Calculated properties

WPtS₂Te₂ [P6̄m2, No. 187] was studied in PBE+D3(BJ), where its unit cell volume (6 atoms) equals 126.0 Å³ and its volume per atom equals 21.00 Å³.